{"compound": "tetragonal TiLi₂Rb₂S₄", "space_group": "P4₂/mcm, tetragonal", "method": "r2SCAN+rVV10", "field gradient Vzz (S) [×10²¹ V/m²]": 1.19, "field gradient's asymmetry (S)": 0.06, "quadrupole coupling size (S) [MHz]": 2.00, "highest NQR line (S) [MHz]": 1.00}
{"compound": "monoclinic CsHIF", "space_group": "Cm, monoclinic", "method": "r2SCAN+rVV10", "field gradient Vzz (Cs) [×10²¹ V/m²]": 3.37, "field gradient's asymmetry (Cs)": 0.12, "quadrupole coupling size (Cs) [MHz]": 0.280, "highest NQR line (Cs) [MHz]": 0.060, "field gradient Vzz (H) [×10²¹ V/m²]": 3.17, "field gradient's asymmetry (H)": 0.03}
{"compound": "cubic Ni₂₁Ge₂B₆", "space_group": "Fm3̄m, cubic", "method": "r²SCAN", "field gradient Vzz (Ge) [×10²¹ V/m²]": 0.00, "field gradient Vzz (B) [×10²¹ V/m²]": 0.29, "field gradient's asymmetry (B)": 0.00, "quadrupole coupling size (B) [MHz]": 0.287, "highest NQR line (B) [MHz]": 0.144}
{"compound": "Mn(CO3)2", "space_group": "P21/c", "method": "r2SCAN+U", "field gradient Vzz (Mn) [×10²¹ V/m²]": -0.47, "field gradient's asymmetry (Mn)": 0.96, "quadrupole coupling size (Mn) [MHz]": 3.72, "highest NQR line (Mn) [MHz]": 0.991, "field gradient Vzz (C) [×10²¹ V/m²]": 2.63, "field gradient's asymmetry (C)": 0.05}
{"compound": "Ba6Bi2AsN", "space_group": "P21/c", "method": "r2SCAN+rVV10", "field gradient Vzz (Bi) [×10²¹ V/m²]": -10.2, "field gradient's asymmetry (Bi)": 0.94, "quadrupole coupling size (Bi) [MHz]": 104, "highest NQR line (Bi) [MHz]": 16.1, "field gradient Vzz (As) [×10²¹ V/m²]": 2.18, "field gradient's asymmetry (As)": 0.50}
{"compound": "tetragonal PbCs₂ICl₃", "space_group": "I4mm, tetragonal", "method": "r2SCAN+rVV10", "field gradient Vzz (Pb) [×10²¹ V/m²]": -10.2, "field gradient's asymmetry (Pb)": 0.00, "field gradient Vzz (I) [×10²¹ V/m²]": 10.9, "field gradient's asymmetry (I)": 0.00, "quadrupole coupling size (I) [MHz]": 182, "highest NQR line (I) [MHz]": 54.5}
{"compound": "monoclinic WNb₃Se₈", "space_group": "Cm, monoclinic", "method": "r2SCAN+rVV10", "field gradient Vzz (W) [×10²¹ V/m²]": -17.7, "field gradient's asymmetry (W)": 0.31}
{"compound": "Sc3Mg3PtAu2", "space_group": "P-62m", "method": "r²SCAN", "field gradient Vzz (Sc) [×10²¹ V/m²]": 0.92, "field gradient's asymmetry (Sc)": 0.86, "quadrupole coupling size (Sc) [MHz]": 4.91, "highest NQR line (Sc) [MHz]": 0.968, "field gradient Vzz (Mg) [×10²¹ V/m²]": 0.83, "field gradient's asymmetry (Mg)": 0.16}
{"compound": "tetragonal Au₄Sc", "space_group": "I4/m, tetragonal", "method": "r²SCAN", "field gradient Vzz (Sc) [×10²¹ V/m²]": -0.97, "field gradient's asymmetry (Sc)": 0.00, "quadrupole coupling size (Sc) [MHz]": 5.14, "highest NQR line (Sc) [MHz]": 1.10}
{"compound": "monoclinic InKF₃", "space_group": "C2/m, monoclinic", "method": "r²SCAN", "field gradient Vzz (K) [×10²¹ V/m²]": 2.33, "field gradient's asymmetry (K)": 0.14, "quadrupole coupling size (K) [MHz]": 3.39, "highest NQR line (K) [MHz]": 1.70, "field gradient Vzz (In) [×10²¹ V/m²]": -19.0, "field gradient's asymmetry (In)": 0.13}
{"compound": "trigonal Bi₂PrLi₃", "space_group": "P3̄m1, trigonal", "method": "r²SCAN", "field gradient Vzz (Bi) [×10²¹ V/m²]": 2.73, "field gradient's asymmetry (Bi)": 0.00, "quadrupole coupling size (Bi) [MHz]": 27.8, "highest NQR line (Bi) [MHz]": 4.64}
{"compound": "orthorhombic Sn₃VNb₁₂", "space_group": "Pmmm, orthorhombic", "method": "r²SCAN", "field gradient Vzz (V) [×10²¹ V/m²]": -0.49, "field gradient's asymmetry (V)": 0.54, "quadrupole coupling size (V) [MHz]": 0.620, "highest NQR line (V) [MHz]": 0.129}
{"compound": "RbSnP", "space_group": "P63mc", "method": "r2SCAN+rVV10", "field gradient Vzz (Rb) [×10²¹ V/m²]": -5.20, "field gradient's asymmetry (Rb)": 0.00, "quadrupole coupling size (Rb) [MHz]": 16.8, "highest NQR line (Rb) [MHz]": 8.40, "field gradient Vzz (Sn) [×10²¹ V/m²]": -17.5, "field gradient's asymmetry (Sn)": 0.00}
{"compound": "orthorhombic Sb₂Te₂S", "space_group": "Pnma, orthorhombic", "method": "r2SCAN+rVV10", "field gradient Vzz (S) [×10²¹ V/m²]": -14.5, "field gradient's asymmetry (S)": 0.62, "quadrupole coupling size (S) [MHz]": 24.3, "highest NQR line (S) [MHz]": 12.9}
{"compound": "monoclinic BiSn₂In₆", "space_group": "C2/c, monoclinic", "method": "r²SCAN", "field gradient Vzz (Sn) [×10²¹ V/m²]": -5.95, "field gradient's asymmetry (Sn)": 0.67, "field gradient Vzz (Bi) [×10²¹ V/m²]": 6.07, "field gradient's asymmetry (Bi)": 0.49, "quadrupole coupling size (Bi) [MHz]": 62.0, "highest NQR line (Bi) [MHz]": 10.1}
{"compound": "orthorhombic Sn₃LaBa", "space_group": "Cmcm, orthorhombic", "method": "r²SCAN", "field gradient Vzz (Ba) [×10²¹ V/m²]": -4.11, "field gradient's asymmetry (Ba)": 0.34, "quadrupole coupling size (Ba) [MHz]": 23.5, "highest NQR line (Ba) [MHz]": 12.0, "field gradient Vzz (La) [×10²¹ V/m²]": 2.63, "field gradient's asymmetry (La)": 0.30}